AuCuKRbCl₂Br₄ (I4̄m2) was studied in DFT (PBEsol), where its unit-cell volume (Z = 2) equals 573.9 Å³.

Ni₄CoFe (Pmmm) was studied in DFT (PBEsol), where its cell volume V (Z = 1) equals 62.97 Å³.